Calculated properties

GGA-PBE run on IrLaSi (space group P4/nmm), ISPIN = 1 finished: mass density = 9.09 g/cc, atomization energy per atom = 6.31 eV per atom, density of states at the Fermi level = 0.22 per eV per atom
r²SCAN run on BiPd6Te3 (space group C2/m) finished: mass density = 10.15 g/cc, atomization energy per atom = 3.70 eV per atom, density of states at the Fermi level = 0.51 per eV per atom
r²SCAN run on Ac₂BaS₄ (space group I-42d) finished: mass density = 6.21 g/cc, energy relative to competing phases = -16 meV/atom, atomization energy per atom = 5.52 eV per atom
r2SCAN+U run on Ac2MnVO6 (space group C2/m) finished: mass density = 8.38 g/cc, energy relative to competing phases = 6 meV/atom
GGA-PBE run on BO₃Sb (space group R3) finished: mass density = 1.75 g/cc, energy relative to competing phases = 28 meV/atom, atomization energy per atom = 5.49 eV per atom
r2SCAN+U run on BiFeO₃ (space group Ima2) finished: mass density = 8.24 g/cc, energy relative to competing phases = 11 meV/atom; vs expt.: BiFeO3 (R3c): density 8.31 g/cm³ (polycrystal, pycnometer)
r²SCAN run on CsKLaO₅Ta (space group P4/nmm) finished: mass density = 5.91 g/cc, atomization energy per atom = 6.03 eV per atom
r2SCAN+U run on CrO (space group P4₂/m) finished: mass density = 5.11 g/cc
r²SCAN run on KPtCrF6 (space group F-43m) finished: mass density = 4.81 g/cc, energy relative to competing phases = 223 meV/atom, atomization energy per atom = 4.05 eV per atom
GGA-PBE run on Cl₂ORu (space group Cmmm) finished: mass density = 3.39 g/cc, energy relative to competing phases = -66 meV/atom, atomization energy per atom = 3.97 eV per atom, density of states at the Fermi level = 0.26 per eV per atom
r²SCAN run on BeNaP (space group P6₃/mmc) finished: mass density = 2.04 g/cc, atomization energy per atom = 3.34 eV per atom
r2SCAN+rVV10 run on BaCaSb (space group I4/mmm) finished: mass density = 4.45 g/cc, energy relative to competing phases = -45 meV/atom, atomization energy per atom = 3.57 eV per atom, density of states at the Fermi level = 0.21 per eV per atom
r2SCAN+rVV10 run on KLiTe (space group P4/nmm) finished: mass density = 3.27 g/cc, energy relative to competing phases = -69 meV/atom, atomization energy per atom = 2.94 eV per atom
HSEsol run on ZrSnTe (space group P4/nmm) finished: mass density = 7.96 g/cc, energy relative to competing phases = -70 meV/atom; vs expt.: density 7.826 g/cm³ (tetragonal, calculated from X-ray cell)
r2SCAN+rVV10 run on CdCl₄Li₂ (space group C2) finished: mass density = 2.93 g/cc, energy relative to competing phases = 33 meV/atom, atomization energy per atom = 3.20 eV per atom
HSEsol run on AgHgRbTe₂ (space group P3m1) finished: mass density = 6.48 g/cc, energy relative to competing phases = 24 meV/atom
r²SCAN run on AlO₂Tl (space group I-42d) finished: mass density = 7.21 g/cc, energy relative to competing phases = 16 meV/atom, atomization energy per atom = 5.15 eV per atom
GGA-PBE run on K2AuBi (space group Cmcm) finished: mass density = 5.45 g/cc, energy relative to competing phases = -41 meV/atom, atomization energy per atom = 2.27 eV per atom
r2SCAN+rVV10 run on F₆Hg₂InNb (space group R-3m) finished: mass density = 6.45 g/cc, atomization energy per atom = 4.01 eV per atom
r2SCAN+rVV10 run on ZnSnTe5 (space group I-4) finished: mass density = 5.95 g/cc, energy relative to competing phases = 36 meV/atom, atomization energy per atom = 2.72 eV per atom
DFT-LDA run on K₂O₁₃W₄ (space group P6) finished: mass density = 6.39 g/cc
GGA-PBEsol run on RuNiGe2 (space group P4/mmm) finished: mass density = 9.730 g/cc, average distance from each atom to its closest neighbor = 2.551 angstrom, a-axis length = 3.012 angstrom, cell length c = 5.738 angstrom, Ge-site bond length averaged over the 14 nearest neighbours = 2.738 angstrom
r2SCAN+rVV10 run on Ge₂NiSr (space group Cmcm) finished: mass density = 6.21 g/cc, energy relative to competing phases = -12 meV/atom, atomization energy per atom = 4.31 eV per atom, density of states at the Fermi level = 0.50 per eV per atom
r²SCAN run on As₂W (space group C2/m) finished: mass density = 10.86 g/cc, energy relative to competing phases = 17 meV/atom, atomization energy per atom = 4.63 eV per atom, density of states at the Fermi level = 0.35 per eV per atom
r²SCAN run on Al₇CuHTh₄ (space group P3m1), ISPIN = 1 finished: mass density = 7.06 g/cc, atomization energy per atom = 4.72 eV per atom, density of states at the Fermi level = 0.337 per eV per atom
r²SCAN run on Ag₃BH₄K₂ (space group P3m1) finished: mass density = 3.66 g/cc, energy relative to competing phases = 37 meV/atom, atomization energy per atom = 2.82 eV per atom, density of states at the Fermi level = 0.16 per eV per atom
r²SCAN run on BeCrO4 (space group I-4) finished: mass density = 2.34 g/cc
r2SCAN+rVV10 run on SrLaAsTe (space group P4/nmm) finished: mass density = 5.41 g/cc, atomization energy per atom = 4.80 eV per atom
r2SCAN+U run on BeCoO₆Se₂ (space group P2₁) finished: mass density = 4.51 g/cc, energy relative to competing phases = 51 meV/atom
r²SCAN run on HfN₂ScW₆ (space group P4mm) finished: mass density = 15.76 g/cc, energy relative to competing phases = 143 meV/atom, atomization energy per atom = 7.48 eV per atom, density of states at the Fermi level = 0.69 per eV per atom
r²SCAN run on Ca₂NbO₆Y (space group P2₁/c) finished: mass density = 4.55 g/cc, energy relative to competing phases = 10 meV/atom, atomization energy per atom = 6.57 eV per atom
r²SCAN run on H₄MgNiSr (space group P2₁3) finished: mass density = 3.57 g/cc, energy relative to competing phases = -55 meV/atom, atomization energy per atom = 3.00 eV per atom